DFT results

When In2Pt2Pd5 [C2/m] is calculated with r2SCAN, the Pd 4d projected DOS at the Fermi level (states/eV per Pd atom) is 0.40, the Pt 5d projected DOS at the Fermi level (states/eV per Pt atom) is 0.56, the In 5s projected DOS at the Fermi level (states/eV per In atom) is 0.087 and the In 5p projected DOS at the Fermi level (states/eV per In atom) is 0.23.
We ran r2SCAN on Cu2Hf3 [I4/mmm] and found that its Hf 5d projected DOS at the Fermi level (states/eV per Hf atom) is 0.77 and its Cu 3d projected DOS at the Fermi level (states/eV per Cu atom) is 0.058.
We ran r2SCAN on Cu2RhHf3 [Cmmm] and found that its Hf 5d projected DOS at the Fermi level (states/eV per Hf atom) is 1.20, its Rh 4d projected DOS at the Fermi level (states/eV per Rh atom) is 0.26 and its Cu 3d projected DOS at the Fermi level (states/eV per Cu atom) is 0.23.
We ran r2SCAN on RhY4SeS2 [P2/m] and found that its Y 4d projected DOS at the Fermi level (states/eV per Y atom) is 0.92, its Rh 4d projected DOS at the Fermi level (states/eV per Rh atom) is 0.34, its Se 4p projected DOS at the Fermi level (states/eV per Se atom) is 0.078 and its S 3p projected DOS at the Fermi level (states/eV per S atom) is 0.064.
When Ca3Sb4 [Cmcm] is calculated with r²SCAN+rVV10, the Ca 3d projected DOS at the Fermi level (states/eV per Ca atom) is 0.22, the Sb 5s projected DOS at the Fermi level (states/eV per Sb atom) is 0.034 and the Sb 5p projected DOS at the Fermi level (states/eV per Sb atom) is 0.44.
We ran r2SCAN on Ag2Zr3 [I4/mmm] and found that its Zr 4d projected DOS at the Fermi level (states/eV per Zr atom) is 1.11 and its Ag 4d projected DOS at the Fermi level (states/eV per Ag atom) is 0.041.
We ran r2SCAN on Pd4EuK [F-43m] and found that its Eu 5d projected DOS at the Fermi level (states/eV per Eu atom) is 0.12, its Eu 4f projected DOS at the Fermi level (states/eV per Eu atom) is 5.06 and its Pd 4d projected DOS at the Fermi level (states/eV per Pd atom) is 0.42.
When MnW4Nb5 [P4/mmm] is calculated with r2SCAN, the Nb 4d projected DOS at the Fermi level (states/eV per Nb atom) is 0.46, the W 5d projected DOS at the Fermi level (states/eV per W atom) is 0.53 and the Mn 3d projected DOS at the Fermi level (states/eV per Mn atom) is 0.81.
When Bi5Al4Ba5 [P4nc] is calculated with r²SCAN+rVV10, the Ba 5d projected DOS at the Fermi level (states/eV per Ba atom) is 0.25, the Al 3p projected DOS at the Fermi level (states/eV per Al atom) is 0.23, the Bi 6s projected DOS at the Fermi level (states/eV per Bi atom) is 0.012 and the Bi 6p projected DOS at the Fermi level (states/eV per Bi atom) is 0.98.
When Ga3RhCa3 [C2/m] is calculated with r2SCAN, the Ca 3d projected DOS at the Fermi level (states/eV per Ca atom) is 0.40, the Rh 4d projected DOS at the Fermi level (states/eV per Rh atom) is 0.47, the Ga 4s projected DOS at the Fermi level (states/eV per Ga atom) is 0.041 and the Ga 4p projected DOS at the Fermi level (states/eV per Ga atom) is 0.70.
We ran r²SCAN+rVV10 on AlMgCu2Te4 [I-42m] and found that its Cu 3d projected DOS at the Fermi level (states/eV per Cu atom) is 0.73, its Al 3p projected DOS at the Fermi level (states/eV per Al atom) is 0.056, its Te 5s projected DOS at the Fermi level (states/eV per Te atom) is 0.009 and its Te 5p projected DOS at the Fermi level (states/eV per Te atom) is 0.81.
We ran r2SCAN on LaNi8P5 [Pmmn] and found that its La 5d projected DOS at the Fermi level (states/eV per La atom) is 0.56, its La 4f projected DOS at the Fermi level (states/eV per La atom) is 0.17, its Ni 3d projected DOS at the Fermi level (states/eV per Ni atom) is 0.56 and its P 3p projected DOS at the Fermi level (states/eV per P atom) is 0.35.
When Zn2Pd8Hf [C2/m] is calculated with r2SCAN, the Hf 5d projected DOS at the Fermi level (states/eV per Hf atom) is 0.76, the Pd 4d projected DOS at the Fermi level (states/eV per Pd atom) is 0.33 and the Zn 3d projected DOS at the Fermi level (states/eV per Zn atom) is 0.010.
We ran r²SCAN+rVV10 on ZrAg3Te4 [P-43m] and found that its Ag 4d projected DOS at the Fermi level (states/eV per Ag atom) is 0.41, its Zr 4d projected DOS at the Fermi level (states/eV per Zr atom) is 0.86, its Te 5s projected DOS at the Fermi level (states/eV per Te atom) is 0.005 and its Te 5p projected DOS at the Fermi level (states/eV per Te atom) is 1.40.
When Ru2BiO7 [I212121] is calculated with r2SCAN, the Bi 6s projected DOS at the Fermi level (states/eV per Bi atom) is 0.068, the Bi 6p projected DOS at the Fermi level (states/eV per Bi atom) is 0.033, the Ru 4d projected DOS at the Fermi level (states/eV per Ru atom) is 0.30 and the O 2p projected DOS at the Fermi level (states/eV per O atom) is 0.13.
When Ir7Ru3Fe2 [Fmmm] is calculated with r2SCAN, the Fe 3d projected DOS at the Fermi level (states/eV per Fe atom) is 0.62, the Ru 4d projected DOS at the Fermi level (states/eV per Ru atom) is 0.92 and the Ir 5d projected DOS at the Fermi level (states/eV per Ir atom) is 0.75.
When WTi2 [I4/mmm] is calculated with r2SCAN, the Ti 3d projected DOS at the Fermi level (states/eV per Ti atom) is 1.00 and the W 5d projected DOS at the Fermi level (states/eV per W atom) is 0.83.
When Cu2HfSc3 [P4/mmm] is calculated with r2SCAN, the Sc 3d projected DOS at the Fermi level (states/eV per Sc atom) is 0.75, the Hf 5d projected DOS at the Fermi level (states/eV per Hf atom) is 1.06 and the Cu 3d projected DOS at the Fermi level (states/eV per Cu atom) is 0.085.
We ran r²SCAN+rVV10 on Bi8Ni3Ca4 [P-4m2] and found that its Ca 3d projected DOS at the Fermi level (states/eV per Ca atom) is 0.40, its Ni 3d projected DOS at the Fermi level (states/eV per Ni atom) is 0.71, its Bi 6s projected DOS at the Fermi level (states/eV per Bi atom) is 0.022 and its Bi 6p projected DOS at the Fermi level (states/eV per Bi atom) is 0.58.
We ran r²SCAN+rVV10 on Bi2Sc2K2Se [I4/mmm] and found that its Sc 3d projected DOS at the Fermi level (states/eV per Sc atom) is 0.18, its Bi 6s projected DOS at the Fermi level (states/eV per Bi atom) is 0.007, its Bi 6p projected DOS at the Fermi level (states/eV per Bi atom) is 0.38 and its Se 4p projected DOS at the Fermi level (states/eV per Se atom) is 0.058.
We ran r2SCAN on Pa2CsO6 [Fd-3m] and found that its Pa 6d projected DOS at the Fermi level (states/eV per Pa atom) is 0.015, its Pa 5f projected DOS at the Fermi level (states/eV per Pa atom) is 0.22 and its O 2p projected DOS at the Fermi level (states/eV per O atom) is 0.72.
When Ti3Si4 [Cmcm] is calculated with r2SCAN, the Ti 3d projected DOS at the Fermi level (states/eV per Ti atom) is 0.91 and the Si 3p projected DOS at the Fermi level (states/eV per Si atom) is 0.088.
We ran r2SCAN on Zn5MgBa6 [Cmmm] and found that its Ba 5d projected DOS at the Fermi level (states/eV per Ba atom) is 0.95 and its Zn 3d projected DOS at the Fermi level (states/eV per Zn atom) is 0.005.
When Cu3RhCa2 [R-3m] is calculated with r2SCAN, the Ca 3d projected DOS at the Fermi level (states/eV per Ca atom) is 0.21, the Rh 4d projected DOS at the Fermi level (states/eV per Rh atom) is 0.29 and the Cu 3d projected DOS at the Fermi level (states/eV per Cu atom) is 0.068.